Simulation summary

| Compound | Symmetry | Theory | Result |
|---|---|---|---|
| ordered Sn1.5Ge1.5N4 | #166 | GGA-PBE | unit-cell volume (hexagonal axes) 501.4 Å³; number of atoms in the cell 42 |
| Ag2CdSiSSe3 | #8 | MACE-MPA-0 (machine-learned potential) | unit-cell volume 412.1 Å³; number of formula units Z 2 |
| NaAlGe | #129 | HSE | unit-cell volume 127.8 Å³; number of atoms in the cell 6 |
| NbCoSi | #216 | LDA | unit-cell volume (Z = 4) 169.3 Å³ |
| BaMg2P2 | #139 | HSEsol | unit-cell volume (Z = 2) 233.4 Å³ |
| GaSc3AlN5 | P1 | PET-MAD-S 1.6 (machine-learned potential) | unit-cell volume 129.6 Å³; number of atoms in the cell 10 |
| ThPt2 | #227 | LDA | unit-cell volume 457.1 Å³; number of formula units Z 8 |
| Sb2Se2Te | #160 | PBE+D3(BJ) | unit-cell volume (hexagonal axes, Z = 3) 417.8 Å³; volume per atom 27.85 Å³ |
| Cs4La7Th5Ge10Se14 | #156 | r²SCAN | unit-cell volume 1238 Å³; number of formula units Z 1; volume per atom 30.95 Å³ |
| Ca3LaSe4 | #65 | MACE-MPA-0 (machine-learned potential) | unit-cell volume 429.9 Å³; number of formula units Z 2 |
| altaite (PbTe) | - | GGA-PBEsol | unit-cell volume (8 atoms) 265.8 Å³ |
| ordered In1.5Al0.5O3 | #187 | MACE-MPA-0 (machine-learned potential) | unit-cell volume 126.8 Å³; number of atoms in the cell 10; volume per atom 12.68 Å³ |
| Co2NiSi6 | #164 | PET-OMat-S (machine-learned potential) | unit-cell volume 116.0 Å³; number of formula units Z 1 |
| CaPd5 | #191 | MACE-MPA-0 (machine-learned potential) | unit-cell volume (Z = 1) 111.8 Å³ |
| AgSbTe | #12 | SG4 | unit-cell volume (12 atoms) 313.9 Å³ |
| MnGa2 | #123 | r2SCAN+rVV10 | unit-cell volume (Z = 1) 48.27 Å³ |